Calculated properties

## Mn3CrTe8 (R-3m)
r2SCAN+rVV10 results
magnetic moment per formula unit: 11.76 μB

## ferroelectric lithium metaniobate
HSE06 results
magnetic moment per formula unit: 0.00 μB

## Zn2KAs2 (I4/mmm)
rev-vdW-DF2 results
magnetic moment per formula unit: 0.00 μB

## iron distannide (I4/mcm)
PBEsol results
remark: not the ground state
magnetic moment per formula unit: 1.40 μB

## MgGe26Te27 (Fm-3m)
HSEsol results
magnetic moment per formula unit: 0.00 μB

## CrMgF6 (R-3)
MS-PBEl results
magnetic moment per formula unit: 2.0 μB

## PuMg2Ca2N4 (C2/m)
r2SCAN results
magnetic moment per formula unit: 0.00 μB

## Mg(IO3)2 (P21)
r2SCAN+rVV10 results
magnetic moment per formula unit: 0.00 μB

## AuCaSb (P6_3mc)
PBEsol results
magnetic moment per formula unit: 0.00 μB

## TiCu3Se3I (R3m)
PBE results
magnetic moment per formula unit: 0.00 μB

## BeZn2S3 (Cmc2_1)
HSE06 results
magnetic moment per formula unit: 0.00 μB

## Mn2NBr (R-3m)
PBEsol results
remark: not the ground state
magnetic moment per formula unit: 5.40 μB

## CrAg3Se4 (P-43m)
HSE06 results
remark: doubtful: the cell isn't fully relaxed
magnetic moment per formula unit: 1.94 μB

## Ti2PbBaO6 (P3m1)
r2SCAN results
magnetic moment per formula unit: 0.00 μB

## Cu2HgSiSe2S2 (C2)
r2SCAN+rVV10 results
magnetic moment per formula unit: 0.00 μB

## Ir8In7K15O30 (Cm)
r2SCAN results
magnetic moment per formula unit: 0.00 μB